When RuTiBa₂O₆ (P4/mmm) (P4/mmm ordered phase, 67% dissimilar pairs) is calculated with PBEsol+DMFT, the largest lasting moment of a d shell in the paramagnet is 1.197 μB, the largest instantaneous moment of a d shell is 1.845 μB and the mass enhancement of the quasiparticles is 2.634.

We ran vdW-DF2 on ordered ZrHf₁.₅Ti₀.₅O (Imm2) and found that its density of states within about 0.4 eV of the Fermi level is 0.589 states/eV per atom and its energy of mixing from ZrTi2O and ZrHf2O in the Cmmm structure is 7.901 meV/atom.

When IrSbP (P2₁/c) is calculated with GGA-PBEsol, the volume is 18.4 Å³ per atom.

We ran HSE06+SOC on electrons in Cd2ZnSe2S (Cmc21) and found that its highest power factor over relaxation time (300 K) is 1.5 ×10¹⁰ W/(m K² s), its highest power factor over relaxation time (600 K) is 4.1 ×10¹⁰ W/(m K² s) and its highest power factor over relaxation time (900 K) is 7.4 ×10¹⁰ W/(m K² s).